Po3 Ra1 (P4/mbm, tetragonal) by DFT (r2SCAN) → unit cell volume 322.3 Å³, number of formula units Z 2
Au5 In1 K3 (Imma, orthorhombic) by DFT (r2SCAN) → unit cell volume (36 atoms) 934.6 Å³
MnTi2O2(PO4)2 (P21/c) by r²SCAN+U → volume of the conventional unit cell (30 atoms) 354.3 Å³
Ba2AgCuTe2F2 (P-4m2) by SevenNet-l3i5 (machine-learned potential) → volume of the unit cell (8 atoms) 197.7 Å³, volume per atom 24.71 Å³